1. rubidium hexafluorobismuthate (P4₂/mcm, tetragonal): PBE0 cell volume (Z = 2) 323.4 Å³, volume per atom 20.21 Å³
2. Sr₄Zn₃HgO₈ (R3̄m, rhombohedral): SG4 cell volume (hexagonal axes) 917.2 Å³, number of atoms in the cell 48
3. Rb₂KIrF₆ (C2/m, monoclinic): DFT (r2SCAN) cell volume 356.4 Å³, number of atoms in the cell 20
4. LaCuTe₂ (Pnma, orthorhombic): r²SCAN+rVV10 cell volume 458.1 Å³, number of atoms in the cell 16
5. Fe₃Pt₂ (P3̄m1, trigonal): DFT-PBEsol cell volume 75.27 Å³, number of atoms in the cell 5
6. InAgO (F4̄3m, cubic): SevenNet-0 (machine-learned potential) cell volume (Z = 4) 196.3 Å³
7. K₃Na₂AuO₂Te (P4̄m2, tetragonal): SevenNet-0 (machine-learned potential) cell volume (9 atoms) 245.4 Å³, volume per atom 27.27 Å³
8. TaSn₃SSe₇ (P3m1, trigonal): r²SCAN+D3(BJ) cell volume 297.5 Å³, number of formula units Z 1
9. MgCd₅S₄TeSe (Cm, monoclinic): DFT-PBEsol cell volume (Z = 2) 632.8 Å³
10. Sc₂Bi₂Sb₂Se₉ (Cm, monoclinic): rev-vdW-DF2 cell volume 810.2 Å³, number of formula units Z 2
11. Zn₂Mn₃O₈ (P6₃mc, hexagonal): hybrid DFT (HSE06) cell volume 264.4 Å³, number of formula units Z 2
12. scheelite-type NaO₄I (I4₁/a, tetragonal): PET-OMAD-S+D3(BJ) (machine-learned potential) cell volume 330.5 Å³, number of atoms in the cell 24
13. InGa₃BSb₅ (R3m, rhombohedral): PET-MAD-S 1.6 (machine-learned potential) cell volume (hexagonal axes) 833.1 Å³, number of atoms in the cell 30
14. Sc₆AsS₃ (C2/m, monoclinic): DFT (r2SCAN) cell volume 409.8 Å³, number of formula units Z 2
15. NiIrO₃ (R3c, rhombohedral): DFT (r2SCAN) cell volume (hexagonal axes, Z = 6) 305.4 Å³
16. LaZr₃Si₄ (Pm, monoclinic): DFT (r2SCAN) cell volume (8 atoms) 156.9 Å³
17. HgIF (P6̄m2, hexagonal): r²SCAN+rVV10 cell volume (Z = 1) 80.19 Å³, volume per atom 26.73 Å³
18. Pt₃BiSb₂ (Cmcm, orthorhombic): hybrid DFT (HSE06) cell volume 511.7 Å³, number of formula units Z 4
19. NdAlGe (I4₁md, tetragonal): B3LYP cell volume (Z = 4) 274.8 Å³, volume per atom 22.90 Å³
20. LaTa₂N₄ (Cmcm, orthorhombic): DFT (r2SCAN) cell volume (Z = 4) 348.0 Å³
21. Ag₄O₃ (C2/m, monoclinic): DFT (r2SCAN) cell volume (Z = 4) 450.5 Å³
22. VMn₃Sn₂C₂ (P3m1, trigonal): DFT (r2SCAN) cell volume (8 atoms) 107.9 Å³
23. SbNiO₃ (R3c, rhombohedral): DFT-PBEsol (remark: not the ground state) cell volume (hexagonal axes, 30 atoms) 344.0 Å³
24. SnSi₃Ge₄ (P4̄3m, cubic): GFN1-xTB (tight binding) cell volume (8 atoms) 192.5 Å³
25. AgCNS (Cm, monoclinic): r²SCAN-L cell volume 183.7 Å³, number of atoms in the cell 8
26. LaZn (Pm3̄m, cubic): DFT (r2SCAN) cell volume (Z = 1) 52.87 Å³
27. cubic SbK₃: DFT (r2SCAN) cell volume 604.7 Å³, number of formula units Z 4
28. YScAl₂N₄ (I4̄m2, tetragonal): PET-MAD-S 1.6 (machine-learned potential) cell volume 175.2 Å³, number of atoms in the cell 16, volume per atom 10.95 Å³
29. tantalum(II) oxide (P4/nmm, tetragonal): DFT-PBEsol cell volume (4 atoms) 45.17 Å³
30. WPt (R-3m): EAM (force field) cell volume (hexagonal axes) 96.50 Å³, number of atoms in the cell 6, volume per atom 16.08 Å³
31. AgGa₅Se₈ (Amm2, orthorhombic): r²SCAN+rVV10 cell volume (28 atoms) 679.3 Å³, volume per atom 24.26 Å³
32. BaGe₇P₁₂ (R3̄, rhombohedral): SevenNet-l3i5 (machine-learned potential) cell volume (hexagonal axes, Z = 3) 1334 Å³, volume per atom 22.24 Å³